Simulation summary

HSE12s gives cubic CoW$_3$ [Pm$\bar{3}$n] (remark: doubtful) a volume of 15 Å³/atom.

r²SCAN+rVV10 predicts that amorphous Sb$_{0.15}$Te$_{0.85}$ (remark: a learned potential made the glass) has a density of 5.84 g/cm³.